Calculated properties

Within r2SCAN+U, NaMoF4 [P21/c] is found to have a Na-site V$_{zz}$ of -0.70 ×10²¹ V/m², a (V$_{xx}$ − V$_{yy}$)/V$_{zz}$ at the Na site of 0.30, a magnitude of e²qQ/h at the Na site of 1.77 MHz, a max. NQR freq. (Na) of 0.898 MHz, a Mo-site V$_{zz}$ of 5.20 ×10²¹ V/m² and a (V$_{xx}$ − V$_{yy}$)/V$_{zz}$ at the Mo site of 0.17.
In2AlGaN2As2 [Pc] (2 + 2 superlattice) was studied in r²SCAN, where its DOS within ~0.4 eV of E$_F$ equals 0.077 states/eV per atom.
Within r²SCAN, CuSeO3 [P-1] is found to have a rigidity modulus of 17.7 GPa, a modulus of elasticity in tension of 42.9 GPa, a Poisson's ratio (μ) of 0.21, a crystallographic density D$_x$ of 4.67 g/cm^3, a bulk modulus of 15.9 GPa and a Ranganathan–Ostoja-Starzewski anisotropy index of 5.4.
CuTi$_2$Sb$_3$ [P$\bar{4}$m2, tetragonal] was studied in r²SCAN, where its avg. Im ε$_{inter}$ for λ from 800 to 2500 nm equals 26.
PdZn$_2$O$_4$ [P4$_1$22, tetragonal] (at 300 K) was studied in r²SCAN, where its median mean free path (MFP) of heat-conducting phonons equals 260 nm, its median heat-carrier speed equals 3.1 km s⁻¹ and its median τ$_{ph}$ (heat carriers) equals 63 ps.
Within HSE06+D3, a nanosheet of RuSe$_2$ [C2/m, monoclinic] (2 layers) is found to have a cleavage energy of 0.35 J/m2.
Bi [C2/m] was studied in r2SCAN+rVV10, where its R at λ = 450 nm equals 75 %, its R at λ = 550 nm equals 79 %, its R at λ = 633 nm equals 79 % and its R at λ = 650 nm equals 78 %.
Within MACE-MPA-0 (machine-learned potential), SnIn$_2$ZnO$_6$ [R3, rhombohedral] is found to have an E$_f$ of -1.69 eV atom⁻¹.
SnTa$_2$ [I4/mmm, tetragonal] was studied in r²SCAN, where its Ta-site V$_{zz}$ equals -12.7 ×10²¹ V/m², its (V$_{xx}$ − V$_{yy}$)/V$_{zz}$ at the Ta site equals 0.00, its magnitude of e²qQ/h at the Ta site equals 973 MHz, its max. NQR freq. (Ta) equals 209 MHz, its Sn-site V$_{zz}$ equals -4.47 ×10²¹ V/m² and its (V$_{xx}$ − V$_{yy}$)/V$_{zz}$ at the Sn site equals 0.00.
Within r²SCAN, Ca2Ni2GeSi [P4mm] is found to have an interband ε$_2$ at 3 eV of 6.8 and an interband ε$_2$ at 5 eV of 6.3.
TiLi$_{11}$P$_5$ [Cm, monoclinic] was studied in HSE06, where its calculated direct band gap equals 1.58 eV.
Ga$_2$Nb$_2$Zr [P4/mbm, tetragonal] was studied in r²SCAN, where its unscreened Drude ħω_p equals 4.15 eV, its unscreened plasma energy (minimum over polarisation directions) equals 3.30 eV, its lowest-energy plasmon equals 18.39 eV, its solar absorptance of an opaque sample equals 47 %, its luminous transmittance of a 10 nm thick film equals 26 % and its spectral width of the hyperbolic regime equals 0.00 eV.